Calculated properties

* CuBiO₂ (P2₁/m), Ni_Cu defect, in the growth that favours it most: r2SCAN+rVV10 with HSE06 band edges ΔE_f(q = +1) with the Fermi energy at the VBM 0.21 eV, ΔE_f(q = 0) with the Fermi energy at the VBM 1.13 eV, ΔE_f(q = -1) with the Fermi energy at the VBM 2.87 eV
* MgZnSe2 (Pmc21), Zn vacancy, in the growth that favours it most: r2SCAN+rVV10 with HSE06 band edges ΔE_f(q = +3) with the Fermi energy at the VBM 1.62 eV, ΔE_f(q = +2) with the Fermi energy at the VBM 1.34 eV, ΔE_f(q = 0) with the Fermi energy at the VBM 2.64 eV, ΔE_f(q = -1) with the Fermi energy at the VBM 2.99 eV, ΔE_f(q = -2) with the Fermi energy at the VBM 4.57 eV
* erbium pyrogermanate (Er₂Ge₂O₇), F_O defect, site 8b at 0.03 0.08 0.87, in the growth that favours it most: r2SCAN with HSE06 band edges ΔE_f(q = +1) with the Fermi energy at the VBM -2.50 eV, ΔE_f(q = 0) with the Fermi energy at the VBM 1.96 eV, ΔE_f(q = -1) with the Fermi energy at the VBM 5.71 eV
* SnHf₃Sr₄O₁₂ (P-1), V_O defect, site 2i at 0.43 0.51 0.75, in the growth that favours it most: r2SCAN with HSE06 band edges (remark: further charges may be stable) ΔE_f(q = +2) with the Fermi energy at the VBM -4.03 eV, ΔE_f(q = +1) with the Fermi energy at the VBM -1.11 eV, ΔE_f(q = 0) with the Fermi energy at the VBM 1.87 eV
* TiSrN₂ (P4/nmm), Eu_Sr defect, in the growth that favours it most: r2SCAN with HSE06 band edges ΔE_f(q = +2) with the Fermi energy at the VBM -0.96 eV, ΔE_f(q = +1) with the Fermi energy at the VBM -1.18 eV, ΔE_f(q = 0) with the Fermi energy at the VBM 0.02 eV
* rutile zinc fluoride, Nd_Zn defect, in the growth that favours it most: r2SCAN with HSE06 band edges ΔE_f(q = +1) with the Fermi energy at the VBM -3.06 eV, ΔE_f(q = 0) with the Fermi energy at the VBM 2.98 eV, ΔE_f(q = -1) with the Fermi energy at the VBM 9.04 eV
* TiCa₄N₄ (P-1), Sm_Ca defect, site 2i at 0.27 0.52 0.93, in the growth that favours it most: r2SCAN with HSE06 band edges ΔE_f(q = +1) with the Fermi energy at the VBM -1.73 eV, ΔE_f(q = 0) with the Fermi energy at the VBM 0.60 eV, ΔE_f(q = -1) with the Fermi energy at the VBM 3.88 eV
* ZrOS (P213), N on S's site, in the growth that favours it most: r2SCAN with HSE06 band edges ΔE_f(q = +1) with the Fermi energy at the VBM 2.04 eV, ΔE_f(q = 0) with the Fermi energy at the VBM 3.22 eV, ΔE_f(q = -1) with the Fermi energy at the VBM 4.04 eV
* V₂O₅ (vanadium pentoxide) (Cc), C_O defect, site 4a at 0.39 0.24 0.61, in the growth that favours it most: r2SCAN with HSE06 band edges (remark: further charges may be stable) ΔE_f(q = +4) with the Fermi energy at the VBM -4.92 eV, ΔE_f(q = +3) with the Fermi energy at the VBM -2.73 eV
* Ga₂ZnGeN₄ (I-42m), Mg_Ga defect, in equilibrium with the phases into which the crystal would decompose: r2SCAN with HSE06 band edges (remark: further charges may be stable) ΔE_f(q = 0) with the Fermi energy at the VBM 2.41 eV, ΔE_f(q = -1) with the Fermi energy at the VBM 2.76 eV
* Cu₆BaGe₂S₈ (Pbcm), La_Ba defect, in the growth that favours it most: r2SCAN with HSE06 band edges (remark: further charges may be stable) ΔE_f(q = +1) with the Fermi energy at the VBM -0.17 eV, ΔE_f(q = 0) with the Fermi energy at the VBM 1.57 eV, ΔE_f(q = -1) with the Fermi energy at the VBM 3.13 eV
* AlZn₂AgTe₄ (I-42m), Zn_Al defect, in the growth that favours it most: r2SCAN+rVV10 with HSE06 band edges ΔE_f(q = 0) with the Fermi energy at the VBM 0.88 eV, ΔE_f(q = -1) with the Fermi energy at the VBM 0.93 eV
* inverse spinel magnesium gallate (Imma), Oᵢ defect, in the growth that favours it most: r2SCAN with HSE06 band edges (remark: further charges may be stable) ΔE_f(q = +1) with the Fermi energy at the VBM 2.47 eV, ΔE_f(q = 0) with the Fermi energy at the VBM 3.73 eV, ΔE_f(q = -1) with the Fermi energy at the VBM 7.63 eV, ΔE_f(q = -2) with the Fermi energy at the VBM 11.15 eV
* InScAg₂O₄ (P-3m1), In_Ag defect, in equilibrium with the phases into which the crystal would decompose: r2SCAN with HSE06 band edges (remark: further charges may be stable) ΔE_f(q = +2) with the Fermi energy at the VBM 0.84 eV, ΔE_f(q = +1) with the Fermi energy at the VBM 1.91 eV, ΔE_f(q = 0) with the Fermi energy at the VBM 3.36 eV
* Al₄InSb₅ (Imm2), Hᵢ defect, in the growth that favours it most: r2SCAN+rVV10 with HSE06 band edges ΔE_f(q = +1) with the Fermi energy at the VBM 1.46 eV, ΔE_f(q = -1) with the Fermi energy at the VBM 2.34 eV
* ZnTe (zinc telluride) (F-43m), Zr_Zn defect, in the growth that favours it most: r2SCAN+rVV10 with HSE06 band edges (remark: further charges may be stable) ΔE_f(q = -4) with the Fermi energy at the VBM 11.89 eV
* α-Si3N4 (P31c), interstitial Ta, in the growth that favours it most: r2SCAN with HSE06 band edges (remark: further charges may be stable) ΔE_f(q = -1) with the Fermi energy at the VBM 12.80 eV, ΔE_f(q = -2) with the Fermi energy at the VBM 18.40 eV, ΔE_f(q = -3) with the Fermi energy at the VBM 23.86 eV
* wurtzite beryllium telluride (P6₃mc), Al_Be defect, in the growth that favours it most: r2SCAN with HSE06 band edges (remark: further charges may be stable) ΔE_f(q = +1) with the Fermi energy at the VBM -0.55 eV, ΔE_f(q = -1) with the Fermi energy at the VBM 4.16 eV
* WLa₆O₁₂ (R-3), Laᵢ defect, in the growth that favours it most: r2SCAN with HSE06 band edges (remark: further charges may be stable) ΔE_f(q = +3) with the Fermi energy at the VBM -5.66 eV, ΔE_f(q = +2) with the Fermi energy at the VBM -2.60 eV, ΔE_f(q = +1) with the Fermi energy at the VBM 0.85 eV, ΔE_f(q = 0) with the Fermi energy at the VBM 4.12 eV
* MoZnBa₂O₆ (Fm-3m), Hᵢ defect, in the growth that favours it most: r2SCAN with HSE06 band edges (remark: further charges may be stable) ΔE_f(q = +1) with the Fermi energy at the VBM -1.73 eV, ΔE_f(q = 0) with the Fermi energy at the VBM 1.24 eV
* YBO₂Se (Cmc2₁), Er_Y defect, in the growth that favours it most: r2SCAN with HSE06 band edges ΔE_f(q = +1) with the Fermi energy at the VBM 0.39 eV, ΔE_f(q = 0) with the Fermi energy at the VBM 0.45 eV, ΔE_f(q = -2) with the Fermi energy at the VBM 7.61 eV
* 1T-hafnium diselenide (P-3m1), Hfᵢ defect, in the growth that favours it most: r2SCAN+rVV10 with HSE06 band edges ΔE_f(q = +4) with the Fermi energy at the VBM -2.88 eV, ΔE_f(q = +3) with the Fermi energy at the VBM -2.19 eV
* Y₆TeO₁₂ (R-3), Sb_Te defect, in the growth that favours it most: r2SCAN with HSE06 band edges (remark: further charges may be stable) ΔE_f(q = +1) with the Fermi energy at the VBM 1.60 eV, ΔE_f(q = 0) with the Fermi energy at the VBM 0.94 eV, ΔE_f(q = -1) with the Fermi energy at the VBM 2.02 eV
* InBiSe₃ (R3m), Sn_Bi defect, in the growth that favours it most: r2SCAN+rVV10 with HSE06 band edges ΔE_f(q = -1) with the Fermi energy at the VBM 0.76 eV
* monoclinic calcium gallate, La_Ca defect, site 4e at -0.0 0.21 0.13, in the growth that favours it most: r2SCAN with HSE06 band edges ΔE_f(q = +1) with the Fermi energy at the VBM -3.43 eV, ΔE_f(q = 0) with the Fermi energy at the VBM 1.40 eV
* TiCa₂O₄ (Pnma), Tiᵢ defect, in the growth that favours it most: r2SCAN with HSE06 band edges (remark: further charges may be stable) ΔE_f(q = +4) with the Fermi energy at the VBM -10.69 eV, ΔE_f(q = +3) with the Fermi energy at the VBM -8.34 eV, ΔE_f(q = +2) with the Fermi energy at the VBM -5.04 eV, ΔE_f(q = +1) with the Fermi energy at the VBM -1.08 eV, ΔE_f(q = 0) with the Fermi energy at the VBM 3.97 eV
* δ-GeS2 (I41/acd), O on S's site, site 32g at 0.03 0.01 0.88, in the growth that favours it most: r2SCAN+rVV10 with HSE06 band edges (remark: further charges may be stable) ΔE_f(q = +1) with the Fermi energy at the VBM 0.47 eV, ΔE_f(q = 0) with the Fermi energy at the VBM 0.52 eV
* Li₃AlN₂ (lithium aluminum nitride) (Ia-3), Al_N defect, site 24d at 0.22 0 0.25, in the growth that favours it most: r2SCAN with HSE06 band edges (remark: further charges may be stable) ΔE_f(q = +2) with the Fermi energy at the VBM 2.52 eV, ΔE_f(q = +1) with the Fermi energy at the VBM 5.27 eV, ΔE_f(q = 0) with the Fermi energy at the VBM 7.86 eV, ΔE_f(q = -1) with the Fermi energy at the VBM 11.30 eV, ΔE_f(q = -2) with the Fermi energy at the VBM 15.46 eV
* K3(SeO4)F (I4/mcm), Sm on K's site, site 8h at 0.19 0.69 0, in the growth that favours it most: r2SCAN with HSE06 band edges (remark: further charges may be stable) ΔE_f(q = +2) with the Fermi energy at the VBM -5.00 eV, ΔE_f(q = +1) with the Fermi energy at the VBM -0.85 eV, ΔE_f(q = 0) with the Fermi energy at the VBM 2.90 eV
* Mg3ZnO4 (Cm), Ho on Zn's site, in the growth that favours it most: r2SCAN with HSE06 band edges (remark: further charges may be stable) ΔE_f(q = +1) with the Fermi energy at the VBM -1.91 eV, ΔE_f(q = 0) with the Fermi energy at the VBM 2.30 eV
* SnMg₂GeN₄ (Pmn2₁), Nd_Mg defect, in equilibrium with the phases into which the crystal would decompose: r2SCAN with HSE06 band edges ΔE_f(q = +1) with the Fermi energy at the VBM -0.22 eV, ΔE_f(q = 0) with the Fermi energy at the VBM 2.48 eV
* Nb₂Ba₄O₉ (P6₃/m), Oᵢ defect, in the growth that favours it most: r2SCAN with HSE06 band edges (remark: further charges may be stable) ΔE_f(q = 0) with the Fermi energy at the VBM 1.12 eV, ΔE_f(q = -1) with the Fermi energy at the VBM 3.46 eV, ΔE_f(q = -2) with the Fermi energy at the VBM 5.53 eV